## La4MgPt (F-43m)
r²SCAN results
compression modulus: 44 GPa

## NbAlRu (No. 51)
r²SCAN results
compression modulus: 184 GPa

## In2SnTe (I-42d)
PBEsol results
compression modulus: 36 GPa

## Fe7Ga6 (No. 166)
r²SCAN results
compression modulus: 128 GPa

## CaCoAgGe (P4/nmm)
r²SCAN results
compression modulus: 60 GPa

## CrZrSe3 (No. 148)
r²SCAN results
compression modulus: 72 GPa

## Ca2MgBiN (No. 123)
r²SCAN results
compression modulus: 64 GPa

## NiPt2O2(AsO4) (No. 15)
r²SCAN+U results
compression modulus: 165 GPa

## Sc3Zr4Tc16Zn (No. 156)
r²SCAN results
compression modulus: 209 GPa

## Zr3Te2S4 (P3m1)
r²SCAN+rVV10 results
compression modulus: 32 GPa

## Co3Ag6Sn2Bi (No. 156)
PET-OMat-S (machine-learned potential) results
compression modulus: 82 GPa

## Na4Fe3NiAs4 (P-42m)
r²SCAN results
compression modulus: 48 GPa